Computed values

U2O2Cl5 (Cmmm) was studied in r2SCAN+U, where its elastic constant (C44) equals 2.1 GPa, its elastic constant (C55) equals 9.6 GPa and its elastic constant (C66) equals 18.2 GPa.
Within r2SCAN, Te2SO7 (Pmn21) is found to have a powder d of 5.27 pm/V, a largest d with pump and harmonic polarised alike of 9.08 pm/V and a Miller ratio of 0.176 pm/V.